Calculated properties

r2SCAN meta-GGA gives Zn9MgCa2 (No. 166) an imaginary part of the interband dielectric function at 0.5 eV of 108, an imaginary part of the interband dielectric function at 0.75 eV of 81, an imaginary part of the interband dielectric function at 1 eV of 60, an imaginary part of the interband dielectric function at 1.25 eV of 30, an imaginary part of the interband dielectric function at 1.5 eV of 19 and an imaginary part of the interband dielectric function at 2 eV of 18.